{"compound": "orthorhombic Ba2BiSb2(011) surface", "space_group": "Immm, no. 71", "system": "terminated by Sb over Ba", "method": "r2SCAN+rVV10", "mean in-plane tensile surface stress [N/m]": 0.6}
{"compound": "VNiSi2", "space_group": "Pbam", "method": "r²SCAN", "volume per atom [Å³/atom]": 12}
{"compound": "monoclinic ordered LiGaSTe0.5Se0.5", "space_group": "C2, no. 5", "method": "GGA-PBEsol", "effective mass of electrons [m_0]": 0.28}
{"compound": "monoclinic La4Se3SCl4", "space_group": "Pm, no. 6", "method": "r²SCAN", "volume per atom [Å³/atom]": 25}
{"compound": "Tl2FeIrO6", "space_group": "R-3", "method": "r2SCAN+U", "largest sphere-integrated spin magnetic moment [Bohr magnetons]": 3.96}
{"compound": "orthorhombic Sr4N2Te", "space_group": "Cmcm, no. 63", "method": "r2SCAN + spin-orbit coupling", "magnitude of the valence-band spin splitting [meV]": 0.00, "α (VB spin splitting) [eV Å]": 0.00, "spin splitting ΔCB [meV]": 0.00, "linear spin-splitting coefficient of the conduction band [eV Å]": 0.00}
{"compound": "baddeleyite (ZrO2)", "system": "N_O–V_O pair", "method": "PBE0", "remark": "N_O–v_O(+6) may not be converged", "binding energy for (N_O–V_O)^6+ from N_O^4+ + V_O^2+ (positive = bound) [eV]": -0.70}
{"compound": "orthorhombic PtBeSi", "space_group": "Pnma, no. 62", "method": "HSE", "calculated energy gap including spin-orbit interaction [eV]": 0.00}
{"compound": "CdZn4Se5", "space_group": "R3m", "method": "r²SCAN", "single-crystal elastic constant C11 [GPa]": 101, "single-crystal elastic constant C12 [GPa]": 42.8, "single-crystal elastic constant C13 [GPa]": 38.2, "single-crystal elastic constant C33 [GPa]": 115, "single-crystal elastic constant C44 [GPa]": 21.5, "single-crystal elastic constant C14 [GPa]": -9.0}
{"compound": "triclinic La4Cu6MnS10", "space_group": "P-1, no. 2", "method": "GGA-PBE", "remark": "in its own antiferromagnetic order", "net magnetization [Bohr magnetons per atom]": 0.0}
{"compound": "wurtzite HgSe(10-10) surface", "system": "terminated by HgSe over HgSe", "method": "r2SCAN+rVV10", "γ_surf [J m⁻²]": 0.3}
{"compound": "monoclinic SrSnV2O8", "space_group": "C2/c, no. 15", "system": "v_V center, in the growth that favours it most", "method": "r2SCAN with HSE06 band edges", "E_f(q = +3, EF = E_VBM) [eV]": 2.30, "E_f(q = +2, EF = E_VBM) [eV]": 2.43, "E_f(q = +1, EF = E_VBM) [eV]": 3.99, "E_f(q = 0, EF = E_VBM) [eV]": 6.65, "E_f(q = -1, EF = E_VBM) [eV]": 9.56, "E_f(q = -2, EF = E_VBM) [eV]": 13.10}
{"compound": "BaBi2F12", "space_group": "P-1", "method": "r2SCAN+rVV10", "root-mean-square displacement of barium atoms along a at 298 K [Å]": 0.115, "root-mean-square displacement of barium atoms along b at 298 K [Å]": 0.110, "r.m.s. amplitude of thermal vibration of Ba along the c-axis at T = 298 K [Å]": 0.116, "root-mean-square displacement of bismuth atoms along a at 298 K [Å]": 0.106, "root-mean-square displacement of bismuth atoms along b at 298 K [Å]": 0.101, "r.m.s. amplitude of thermal vibration of Bi along the c-axis at T = 298 K [Å]": 0.100}
{"compound": "tetragonal Hg2PoTe", "space_group": "P4/mmm, no. 123", "system": "As_Po center, 1 in 8", "method": "GGA-PBEsol", "ΔE_sub [eV]": 0.6}
{"compound": "monoclinic Tl2Mn2SbSe6", "space_group": "C2/m, no. 12", "method": "r2SCAN+rVV10", "net magnetization [Bohr magnetons per atom]": 0.6}
{"compound": "monoclinic C16H10AuN6NaS6", "space_group": "P21/c, no. 14", "method": "HSE", "calculated band gap Eg [eV]": 2.2}
{"compound": "orthorhombic TmTe3", "space_group": "Cmcm, no. 63", "method": "r2SCAN+rVV10", "unscreened free-electron (Drude) plasma energy [eV]": 6.05, "lowest bare plasma energy over all polarisations [eV]": 0.63, "energy of the lowest-lying plasmon [eV]": 16.89, "quasi-static Q_LSPR (−ε1/ε2) at 633 nm": 1.4, "αs (opaque sample) [%]": 42}
{"compound": "double perovskite Sr2NdTaO6", "system": "H_i center, in the growth that favours it most", "method": "r2SCAN with HSE06 band edges", "energy of defect formation with the Fermi level at the gap centre [eV]": 0.68}
{"compound": "monoclinic KRaSiO3(OH)", "space_group": "P21, no. 4", "method": "r²SCAN", "minimum hydrogen–oxygen bond distance d_min [Å]": 1.00, "minimum silicon–oxygen bond distance d_min [Å]": 1.61, "minimum potassium–oxygen bond distance d_min [Å]": 2.62, "minimum radium–oxygen bond distance d_min [Å]": 2.71}
{"compound": "monoclinic Sr2In2Sn3", "space_group": "C2/m, no. 12", "method": "GGA-PBEsol", "density of electronic states g(E) within roughly 0.4 eV on either side of the Fermi level [states/eV per atom]": 0.406}
{"compound": "monoclinic C8H6Br2O4", "space_group": "P21/c, no. 14", "method": "HSE", "calculated smallest valence-to-conduction band separation at the same k-point [eV]": 2.19, "calculated energy gap including spin-orbit interaction [eV]": 2.09}
{"compound": "rhombohedral PaHTe2", "space_group": "R3m, no. 160", "method": "r2SCAN+rVV10", "conduction-band density-of-states effective mass [m_0]": 8.5, "Nc at room temperature [cm⁻³]": 6.3e+20, "CB1–CB2 separation [eV]": 0.19, "effective hole mass [m_0]": 0.98, "density-of-states mass md* for holes [m_0]": 3.4, "effective density of states at the valence band edge at room temperature [cm⁻³]": 1.6e+20}
{"compound": "cubic ordered Ta0.5Nb0.5(110) surface", "space_group": "Pm-3m, no. 221", "method": "r²SCAN", "γ_surf [J m⁻²]": 2.4}
{"compound": "orthorhombic NbPd2", "space_group": "Immm, no. 71", "system": "-3% biaxial strain in the (100) plane", "method": "DFT-LDA", "density of electronic states g(E) within roughly 0.2 eV on either side of the Fermi level [states/eV per atom]": 0.618, "mean Fermi velocity ⟨vF⟩ [10⁵ m/s]": 4.834}